Computed values

formula & symmetry & case & method & result & measured \\
\hline
CrW$_7$ & Im$\bar{3}$m, no. 229 & - & OFR2 & magnetic moment per atom 0.00 μ_B/atom & - \\
BaPd$_2$Se$_4$Sn & I$\bar{4}$2m, no. 121 & - & hybrid DFT (HSE06) & calculated SOC-corrected band gap 0.00 eV & - \\
V$_2$B$_3$(010)/TiC(100) interface & - & - & r2SCAN+rVV10 & ideal work of separation 5.95 J/m2; minimum interfacial distance 1.95 Å; contact potential V$_c$ -0.510 eV & - \\
lithium orthothioborate & Pnma, no. 62 & absolute temperature 600 K & DFT (r2SCAN) & median heat-carrier MFP 12 nm; median group velocity v$_g$ of the heat carriers 2.5 km s⁻¹; median τ$_{ph}$ (heat carriers) 4.5 ps & - \\
Au$_4$Ge$_4$Y$_3$ & Immm, no. 71 & - & DFT (r2SCAN) & DOS(E$_F$) 0.20 per eV per atom & - \\
Li2MnSbSe4 & P2/m & 121Sb Mössbauer spectrum & DFT (r2SCAN) & Sb IS vs. InSb -6.25 mm/s; Sb quadrupole coupling constant -0.97 mm/s; antimony electric field gradient (V$_{zz}$) 2.21 ×10²¹ V/m²; EFG asymmetry (Sb) 0.27 & - \\
CuFrPaS$_3$ & Cmcm, no. 63 & - & r2SCAN+rVV10 & volume 27.2 Å^3/atom & - \\
SrCrO4 & P21/c & - & DFT (r2SCAN) & u$_{rms}$(Sr) along a at 298 K 0.101 Å; rms vibrational amplitude of Sr in the b direction at 298 K 0.095 Å; rms thermal displacement of Sr atoms parallel to c at 298 K 0.095 Å; u$_{rms}$(Cr) along a at 298 K 0.085 Å; rms vibrational amplitude of Cr in the b direction at 298 K 0.086 Å; rms thermal displacement of Cr atoms parallel to c at 298 K 0.086 Å & - \\
Ag$_2$BaGeS$_2$Se$_2$ & C2, no. 5 & - & r2SCAN and r2SCAN+rVV10 & index of refraction (polarization at polar angle 50° from z, azimuth 0° from x) 2.434; n$_b$ 2.583; refractive index for light polarized along the c axis 2.658 & - \\
Cu$_2$Zn$_{0.917}$Mg$_{0.083}$SiSe$_4$ & Pmn2$_1$, no. 31 & statistically disordered mixed crystal & DFT (r2SCAN) & mixing energy 0.3 meV per atom; symmetric Margules parameter W 0.034 eV per shared site; ρ$_{calc}$ 5.22 g/cc; departure of the cell volume from Vegard's law (positive if larger) 0.0 % & - \\
BeAl2S4 & I-42m & - & diffusion Monte Carlo on cohesion (with LDA's fixed nodes) & DMC cohesive energy 4.48 eV atom⁻¹ & - \\
NaO$_2$Ti & C2/m, no. 12 & - & r2SCAN+U & b-axis hole mass m$_h$,b 4.0 m₀; hole eff. mass (25° from bc-plane normal) 14 m₀; m$_h$ at 25° to [001] 21 m₀ & - \\
LuSbZr(101) slab & I4/mmm, no. 139 & terminated by a half layer of Zr over Lu & DFT (r2SCAN) & outward displacement of the outermost Zr atoms relative to the slab centre -0.30 Å & - \\
Ag$_2$Br$_6$CsIn & R3, no. 146 & - & r2SCAN+rVV10 & absolute value of the nuclear quadrupole coupling constant of indium 18.5 MHz; highest NQR transition frequency for In 3.08 MHz & - \\
SeTe & Pmmn, no. 59 & - & hybrid DFT (HSE06) & calculated SOC-corrected band gap 0.00 eV & Se0.5Te0.5 (alloy, P3121): optical gap = 0.75 eV (approximate, nominal composition, optical absorption) \\
ZrTi3V6Ir2 & R3m & - & r2SCAN+SOC & volume 15.3 Å^3/atom & - \\
Sr2PdRhO6 & C2/m & - & r2SCAN shifted to the HSE06 gap & static refractive index n(0) 3.95; electronic contribution to the dielectric constant 15.6; n(589 nm) 4.17; double refraction at long wavelengths 0.523; birefringence Δn at 589 nm 0.521; absorption threshold for vertical transitions at α = 1 μm⁻¹ 1.34 eV & - \\
B$_6$Co$_{13}$Ni$_8$Ta$_2$ & Fm$\bar{3}$m, no. 225 & - & DFT (r2SCAN) & ρ$_{calc}$ 9.66 g/cc; decomposition energy ΔE$_d$ (compound minus competing phases) -3 meV per atom; cohesive energy 5.50 eV atom⁻¹; Fermi-level density of states 0.56 per eV per atom & - \\
CoFeSb$_4$ & P2/m, no. 10 & - & r2SCAN + SOC & orbital magnetic moment of cobalt with spins along the b axis 0.038 μ_B & - \\
B$_2$Co$_2$Ta(116) slab & I4/mmm, no. 139 & non-spin-polarized & DFT (r2SCAN) & vacuum work function 4.49 eV & - \\
BAs(100)/Lu$_2$Ti$_2$O$_7$(100) interface, fit 2 & - & - & r2SCAN+rVV10 & ideal work of separation 2.12 J/m2; minimum interfacial distance 1.31 Å; interface dipole barrier -0.105 eV & - \\
PbHgTeSe & Cm & - & mTASK & m$_h$* (harmonic average over directions) 0.510 m₀ & - \\
AuSbTe & C2/c & - & r2SCAN+rVV10 & antimony electric field gradient (V$_{zz}$) -15.4 ×10²¹ V/m²; EFG asymmetry (Sb) 0.99; absolute value of the nuclear quadrupole coupling constant of antimony 202 MHz; highest NQR transition frequency for Sb 53.7 MHz; tellurium electric field gradient (V$_{zz}$) 24.4 ×10²¹ V/m²; EFG asymmetry (Te) 0.77 & - \\
Y4Al2O9 & P21/c & - & DFT (r2SCAN) & average electron effective mass 0.52 m₀ & - \\